DFT results

Compound, Symmetry, Case, experiment, Method, Remark, Result
K3YPu2S6, C2/m, -, -, r2SCAN+rVV10, -, energy above the ground-state hull 0.0 meV/atom; cohesion energy 4.80 eV per atom; ρ_calc 4.65 g/cm^3; energy of formation including the spin-orbit interaction -2.039 eV per atom
Bi2OS2, P4/nmm, missing O atom, -, DD-RSH-CAM, further charges may be stable, (+2/+1) thermodynamic transition level above the valence band edge 1.17 eV; (+2/+1) thermodynamic transition level below the conduction band edge 0.00 eV; (+1/0) thermodynamic transition level above the valence band edge 1.17 eV; donor ionization energy (+1/0) 0.00 eV
CO2, P42/mnm, at 4 GPa, "CO2 (solid, Pa-3) at ambient pressure: density = 1.56 g/cm³ (solid)", r2SCAN+rVV10, -, a-axis lattice constant 3.883 Å; length of lattice vector c 4.433 Å; ρ_calc 2.187 g/cm^3; nearest-neighbor distance averaged over all atoms 1.158 Å; smallest first-neighbour distance of carbon 1.158 Å; longest C bond length in the first coordination shell 1.158 Å
ordered Mg1.5Zn1.5Al4, Immm, -, -, r2SCAN meta-GGA, -, Zn 3d PDOS at E_F (states/eV/Zn atom) 0.012; Al 3p PDOS at E_F (states/eV/Al atom) 0.28
Au3InSbBi(010) surface, P21/m, 8.2 Å film, -, r2SCAN meta-GGA, -, theoretical energy band gap 0.00 eV
KLiO, Cmce, -, -, r2SCAN meta-GGA, -, highest polar longitudinal optical phonon frequency 694 cm^-1
α-AgF2, Pbca, -, -, r2SCAN meta-GGA, -, net magnetization 0.00 μ_B/atom
EuNi2P4(010) surface, Fddd, "top layer 2 P, then EuNi2", -, r2SCAN meta-GGA, -, mean in-plane tensile surface stress 0.5 N/m
tetradymite-type Bi2Te2Se, R-3m, interstitial H, -, a hydrogen-like model (on r2SCAN+rVV10's band mass), a hydrogen-like estimate, deepest defect level measured from the nearest band edge 0.00 eV; donor ionization energy ΔE_D from the conduction band edge 0.00 eV
BaAgRhCl6, P312, -, -, r2SCAN+rVV10 shifted to the HSE06 gap, -, threshold energy for direct absorption of 1 per micrometer 3.02 eV; theoretical absorption threshold measured from the band-gap energy 0.16 eV; threshold energy for direct absorption of 10 per micrometer 3.15 eV; direct contribution to the absorption coefficient at 589 nm 0.00 per μm; ideal solar cell efficiency for a 0.5 μm thick absorber with direct absorption only 4.0 %
AgCuGa2Te3Se, P1, P1 order with 50% unlike pairs, -, r2SCAN meta-GGA, -, total energy with respect to the P1 configuration with 67% unlike-atom pairs 43.42 meV/atom
Sc2ZrAl3, Imma, -, -, r2SCAN meta-GGA, -, magnetic moment at the Zr site 0.09 Bohr magnetons
BaPb2Si3O9, C2/c, -, -, HSE06 hybrid DFT, -, theoretical lowest direct bandgap 5.05 eV; bandgap calculated with spin–orbit coupling (SOC) 4.64 eV
NiAs-type ScTe, -, -2% uniaxial strain along [1-100], -, DFT-LDA, -, lowest Γ-point phonon frequency excluding acoustic modes (imaginary reported as negative) 124.1 cm^-1
a-Al40O60, -, "B in an interstitial position, mean over sites", -, r2SCAN meta-GGA, the same calculation in HSE06 failed its lab check; a learned potential made the glass, (+3/+2) thermodynamic transition level above the valence band edge 3.31 eV; (+2/+1) thermodynamic transition level above the valence band edge 1.85 eV; (+3/+1) thermodynamic transition level above the valence band edge 2.58 eV
Tl2TiBr6, P21/c, -, -, r2SCAN+rVV10, -, energy above the ground-state hull 0.0 meV/atom; cohesion energy 3.27 eV per atom; ρ_calc 5.78 g/cm^3; energy of formation including the spin-orbit interaction -1.171 eV per atom